First-principles data

Task: estimate the DFT (r2SCAN) result for ordered Sr0.5Ca0.5O2 (C2).
Answer: average on-site force constant of Sr 147 N/m, average on-site force constant of Ca 129 N/m and average on-site force constant of O 182 N/m

Q: What does r2SCAN+rVV10 give for ordered Mg0.5Zn0.5Se (Pmc2_1)?
A: The average on-site force constant of Mg is 103 N/m, the average on-site force constant of Zn is 97 N/m and the average on-site force constant of Se is 126 N/m.

Task: estimate the r2SCAN+U result for BaSm2NiO5 (Immm).
Answer: average on-site force constant of Ba 75 N/m, average on-site force constant of Sm 248 N/m, average on-site force constant of Ni 231 N/m and average on-site force constant of O 146 N/m

Q: What does r2SCAN+rVV10 give for MgSnSb2 (I-42d)?
A: The average on-site force constant of Mg is 80 N/m, the average on-site force constant of Sn is 137 N/m and the average on-site force constant of Sb is 117 N/m.

Q: What does r2SCAN+rVV10 give for ordered GaSb0.25As0.75 (P-43m)?
A: The average on-site force constant of Ga is 147 N/m, the average on-site force constant of Sb is 188 N/m and the average on-site force constant of As is 170 N/m.

Task: estimate the r2SCAN+rVV10 result for copper dibromide (C2/m).
Answer: average on-site force constant of Cu 106 N/m and average on-site force constant of Br 77 N/m

Task: estimate the DFT (r2SCAN) result for Mg2ZnP2 (P3m1).
Answer: average on-site force constant of Mg 84 N/m, average on-site force constant of Zn 79 N/m and average on-site force constant of P 131 N/m

Q: What does DFT (r2SCAN) give for stannite Cu2HgSnS4?
A: The average on-site force constant of Cu is 55 N/m, the average on-site force constant of Hg is 66 N/m, the average on-site force constant of Sn is 199 N/m and the average on-site force constant of S is 131 N/m.

Task: estimate the DFT (r2SCAN) result for double perovskite Sr2CdWO6 (P2_1/c).
Answer: average on-site force constant of Sr 109 N/m, average on-site force constant of Cd 152 N/m, average on-site force constant of W 594 N/m and average on-site force constant of O 190 N/m

Q: What does DFT (r2SCAN) give for TlSrVO4 (P2_12_12_1)?
A: The average on-site force constant of Tl is 48 N/m, the average on-site force constant of Sr is 90 N/m, the average on-site force constant of V is 781 N/m and the average on-site force constant of O is 209 N/m.

Q: What does DFT (r2SCAN) give for Li2AgSbS4 (I-4)?
A: The average on-site force constant of Li is 42 N/m, the average on-site force constant of Ag is 47 N/m, the average on-site force constant of Sb is 288 N/m and the average on-site force constant of S is 118 N/m.

Task: estimate the DFT (r2SCAN) result for Ti2Ge3Si (C2221).
Answer: average on-site force constant of Ti 180 N/m, average on-site force constant of Ge 128 N/m and average on-site force constant of Si 117 N/m